Formula & Symmetry & Theory & Convex hull distance ΔE$_{hull}$ [meV per atom] & Cohesion energy [eV atom⁻¹] & Electronic density of states at the Fermi level N(E$_{F}$) [per eV per atom] & Sommerfeld constant without mass enhancement [mJ/(mol K²)] & Mass density [g cm⁻³] & Formation energy E$_{f}$ calculated with spin–orbit coupling (SOC) [eV atom⁻¹] \\
\hline
Mo$_{3}$Rh$_{2}$Pt$_{2}$ & P-1 & r²SCAN & 90 & 5.81 & 0.78 & 12.88 & 14.12 & -0.215 \\
Ag$_{2}$Au$_{6}$Si & P-62m & r²SCAN & 77 & 3.41 & 0.23 & 4.86 & 15.13 & 0.025 \\